{"formula": "tetragonal CsHgF3", "sg": "P4/mmm", "xc": "DFT (r2SCAN)", "volumetric mass density [g/cm³]": 6.68, "energy relative to the most stable decomposition products [meV/atom]": 46, "E_coh [eV per atom]": 2.91}